Simulation summary

1. Sc3BSe6 [C2/m]: r2SCAN+rVV10 V/N 23 Å^3/atom
2. Cd4MgS4Se [R3m], +2.4% biaxial strain in the (11-20) plane: r2SCAN+D3(BJ) V/N 26 Å^3/atom
3. Se3Te2 [Cc], (001) in-plane biaxial strain of +1.2%: rev-vdW-DF2 V/N 35 Å^3/atom
4. SmPt2Si2 [P4/nmm]: DFT-r2SCAN V/N 17 Å^3/atom